Simulation summary

Q: What does r2SCAN with HSE06 band edges give for a fluorine dopant on an oxygen site in β-dibarium titanate (site 4e at 0.28 0.01 0.57) (remark: further charges may be stable)?
A: The no. of unpaired electrons for defect charge +1 is 0.00, the no. of unpaired electrons for defect charge 0 is 1 and the no. of unpaired electrons for defect charge -1 is 0.00.

Q: What does r2SCAN with HSE06 band edges give for a nitrogen dopant on an oxygen site in scandium dioxide in C2/m (site 4i at 0.4 0 0.55) (remark: further charges may be stable)?
A: The no. of unpaired electrons for defect charge +3 is 0.00, the no. of unpaired electrons for defect charge +1 is 2, the no. of unpaired electrons for defect charge 0 is 1 and the no. of unpaired electrons for defect charge -1 is 0.00.

Task: estimate the r2SCAN with HSE06 band edges result for a platinum dopant on a titanium site in rutile titania.
Answer: no. of unpaired electrons for defect charge +2 2, no. of unpaired electrons for defect charge +1 1, no. of unpaired electrons for defect charge 0 0.00, no. of unpaired electrons for defect charge -1 1 and no. of unpaired electrons for defect charge -2 0.00

Task: estimate the r2SCAN with HSE06 band edges result for tungsten at an interstitial site in diamond (carbon).
Answer: no. of unpaired electrons for defect charge +2 0.00, no. of unpaired electrons for defect charge 0 0.00, no. of unpaired electrons for defect charge -1 1 and no. of unpaired electrons for defect charge -2 0.00

Task: estimate the r2SCAN with HSE06 band edges result for Sn on In's site in Li4InAsO6 in C2.
Answer: no. of unpaired electrons for defect charge +1 0.00, no. of unpaired electrons for defect charge 0 1 and no. of unpaired electrons for defect charge -1 0.00

Task: estimate the r2SCAN+rVV10 with HSE06 band edges result for Fe on Zn's site in Cd2ZnSe2S in Cmc21.
Answer: no. of unpaired electrons for defect charge +1 5 and no. of unpaired electrons for defect charge 0 4

Q: What does r2SCAN with HSE06 band edges give for a europium dopant on a barium site in Ba2O3Zn in C2/c (site 8f at 0.24 0.1 0.93)?
A: The no. of unpaired electrons for defect charge +1 is 6 and the no. of unpaired electrons for defect charge 0 is 7.

Task: estimate the r2SCAN+rVV10 with HSE06 band edges result for a vacancy on the fluorine sublattice in BaBiFMg in P4/nmm.
Answer: no. of unpaired electrons for defect charge +1 0.00 and no. of unpaired electrons for defect charge 0 1